At the r²SCAN level, Ba2Ga2SiO7 (P2_1) shows a switching energy barrier ΔE (upper limit) of 150 meV/atom, a polar double-well depth (upper bound) of 90.9 meV/atom, an upper bound on the ideal switching field of 669 MV/cm and an energy of the nonpolar reference structure relative to the polar phase of 90.9 meV/atom.